* GdO4Sr2 (space group Pbam): HSEsol net magnetic moment 6.00 μB per formula unit
* NaCl-type CaTe: r²SCAN+rVV10 net magnetic moment 0.00 μB per formula unit
* Mn3O9Sr4 (space group Imm2): r²SCAN+U net magnetic moment 0.00 μB per formula unit
* Cd2SSe (space group Pna21): r2SCAN net magnetic moment 0.00 μB per formula unit
* O8Rb (space group C2/m): r²SCAN+rVV10 net magnetic moment 3.00 μB per formula unit
* monoclinic O2W: PBE+U net magnetic moment 2.00 μB per formula unit
* CuIr2O6 (space group P42/mnm): r2SCAN net magnetic moment 0.00 μB per formula unit
* F10MnVZn2 (space group P21/c): r2SCAN (remark: another spin order may be lower) net magnetic moment 6.01 μB per formula unit
* Ba2OTe (space group P3121): HSE06 net magnetic moment 0.00 μB per formula unit
* Ba2FeO5V (space group I4mm): r²SCAN+U net magnetic moment 3.00 μB per formula unit
* Ba2HfFeO6 (space group Fm-3m): WC (remark: other calculations of this phase find no net moment) net magnetic moment 2.0 μB per formula unit
* rock-salt AsY: r²SCAN+rVV10 net magnetic moment 0.00 μB per formula unit
* AgBr6NaPu (space group P-31c): r²SCAN+U net magnetic moment 4.00 μB per formula unit
* C9CoKNi2Y4 (space group Pmn21): r2SCAN net magnetic moment 0.00 μB per formula unit
* CaFe3O12Tc4 (space group Im-3): r2SCAN net magnetic moment 0.00 μB per formula unit
* Ga4TeSe3 (space group Cm): r2SCAN net magnetic moment 0.00 μB per formula unit
* FeO6SnTi (space group P21): r²SCAN+U+rVV10 net magnetic moment 0.50 μB per formula unit
* F6NaNb (space group P42nm): PBE net magnetic moment 0.00 μB per formula unit
* La3P2 (space group R-3m): r²SCAN+rVV10 net magnetic moment 0.00 μB per formula unit
* AgO3Pd2 (space group P-3m1): r2SCAN net magnetic moment 0.00 μB per formula unit
* BaAg2TiS4 (space group I-42m): r2SCAN net magnetic moment 0.00 μB per formula unit
* FNO2 (space group Fdd2): r²SCAN+rVV10 net magnetic moment 0.00 μB per formula unit
* CsF6Mn2 (space group Fd-3m): r2SCAN net magnetic moment 9.0 μB per formula unit
* Cl4MnZn (space group Cmmm): PBE (remark: another spin order may be lower) net magnetic moment 5.00 μB per formula unit